Computed values

DFT-r2SCAN gives SrRh2P4 in I4/mmm a formation energy relative to the convex hull of 67 meV per atom, a cohesive energy (E_coh) of 4.61 eV atom⁻¹, a DOS at the Fermi level of 0.36 per eV per atom, a bare electronic specific heat coefficient γ of 6.02 mJ/(mol K²) and a theoretical density of 5.39 g/cm³. DFT-r2SCAN predicts that Al3Au2NiZr2Sc in Amm2, orthorhombic has a formation energy relative to the convex hull of 5 meV per atom, a cohesive energy (E_coh) of 4.93 eV atom⁻¹, a DOS at the Fermi level of 0.53 per eV per atom, a bare electronic specific heat coefficient γ of 11.34 mJ/(mol K²), a theoretical density of 7.97 g/cm³ and an energy of formation including the spin-orbit interaction of -0.774 eV atom⁻¹. DFT-r2SCAN gives NiErGe2 in Cmcm, orthorhombic a formation energy relative to the convex hull of 6 meV per atom, a DOS at the Fermi level of 0.37 per eV per atom, a bare electronic specific heat coefficient γ of 3.52 mJ/(mol K²) and a theoretical density of 8.96 g/cm³. DFT-r2SCAN predicts that AlZr3 in Pmmn, orthorhombic has a formation energy relative to the convex hull of 39 meV per atom, a cohesive energy (E_coh) of 5.44 eV atom⁻¹, a DOS at the Fermi level of 0.78 per eV per atom, a bare electronic specific heat coefficient γ of 7.32 mJ/(mol K²) and a theoretical density of 5.88 g/cm³. In experiments on AlZr3 (Pm-3m), the density is 5.971 g/cm³ (X-ray density).